* tungsten boride W3B (#63): DFT (r2SCAN) net moment 0.00 μB/formula unit